Crystal & Space group & Case & Method & Remark & Result & experiment \\
\hline
intermetallic BaAgAu10 & Pmmm, No. 47 & - & DFT (r2SCAN) & - & ε1 at 633 nm -4.4; imaginary part of the dielectric function at 633 nm 13 & - \\
intermetallic LaScIn2 & P4/mmm, No. 123 & - & DFT (r2SCAN) & - & wavelength of the reflectance dip 700 nm; reflectivity at the dip wavelength 57 % & - \\
pyrochlore scandium disilicate & Fd-3m, No. 227 & - & hybrid DFT (HSE06) & - & ε∞ 3.85; RI 1.96; birefringence Δn 0.000; reflectance in the transparent region below the gap 0.105; electronic polarisability 11.6 Å³ per formula unit & Sc2Si2O7 (thortveitite, C2/m): refractive index 1.809 (single crystal, at 589 nm, greatest principal value) \\
Ti4NiAg & Cmmm & - & DFT-PBEsol & - & lowest zone-centre optic mode frequency (negative when imaginary) -75.52 cm^-1 & - \\
Al(OH)2I·2H2O & C2/c & (010) surface, ending in 2 H over 2 O, from the bulk band edges & r2SCAN+rVV10 & - & E_vac − E_VBM 6.48 eV & - \\
calcium zirconium vanadium oxide CaZrV2O8 & I-4m2, No. 119 & Nb at the Zr position (Nb_{Zr}) & r2SCAN with HSE06 band edges & - & emission bandwidth at 300 K for hole capture by a center of charge 0 0.53 eV & - \\
potassium sodium hafnium sulfide KNaHfS3 & C2/m, No. 12 & - & DFT (r2SCAN) & - & electron DOS mass mde 1.8 m_0; Nc at 300 K 6.1e+19 cm^-3; energy separation between the two lowest conduction bands 0.18 eV; hole effective mass mh* 1.1 m_0; valence-band density-of-states effective mass 2.1 m_0; effective density of states for holes at T = 300 K 7.9e+19 cm^-3 & - \\
ZnBeSe2 & Pmn21 & - & DFT (r2SCAN) & signs depend on the cell's orientation & linear EO (Pockels) coefficient r42 -1.00 pm/V; linear EO (Pockels) coefficient r23 -0.99 pm/V; linear EO (Pockels) coefficient r13 0.88 pm/V; linear EO (Pockels) coefficient r51 0.86 pm/V; linear EO (Pockels) coefficient r33 -0.04 pm/V & - \\
gold aluminum telluride AuAlTe2 & Ibam, No. 72 & - & r2SCAN+rVV10 shifted to the HSE06 gap & - & static refractive index n(0) 2.92; ε∞ 8.53; index of refraction at 589 nm 3.28; long-wavelength birefringence 0.249; birefringence at 589 nm 0.351; energy at which direct absorption first reaches 1 per micrometre 2.19 eV & - \\
gallium aluminum vanadium oxide GaAl2V3O12 & C2, No. 5 & (20-1) face & DFT (r2SCAN) & - & surface formation energy 0.98 J/m² & - \\
intermetallic SrHfPt & P4/nmm, No. 129 & - & DFT (r2SCAN) & - & optical absorption per unit volume of a small spherical particle in water between 400 and 700 nm 22 μm²/μm³; optical absorption per unit volume of a small spherical particle in water between 700 and 1350 nm 8.0 μm²/μm³ & - \\
barium pernitride (BaN2) & C2/c, No. 15 & - & hybrid DFT (HSE06) & - & largest magnitude of the magnetisation integrated over one N-centred atomic sphere 0.24 μ_B & - \\
cesium rubidium indium bromide CsRbInBr5 & Pmmm, No. 47 & - & DFT (r2SCAN) & doubtful: the cell and its end members may not have kept one structure & mixing energy relative to Cs2InBr5 and Rb2InBr5 in the P4/mmm structure 0.175 meV atom⁻¹ & - \\
Ca2HfIr3 & P63/mmc & - & DFT-PBEsol & - & C33 255.3 GPa; C44 30.84 GPa; Voigt-Reuss-Hill Poisson ratio ν_VRH 0.340; longitudinal wave velocity of the polycrystalline aggregate 4.187 km s⁻¹; aggregate shear-wave velocity VS 2.062 km s⁻¹; θD from the mean sound velocity 259.3 K & - \\
magnesium vanadium sulfide Mg3VS4 & Pm-3m, No. 221 & (110) face & r2SCAN+rVV10 & - & surface formation energy 1.04 J/m² & - \\
magnesium tin nitride (MgSnN2) & Pna21, No. 33 & - & DFT (r2SCAN) & - & highest infrared-active longitudinal optical mode frequency 720 cm^-1 & - \\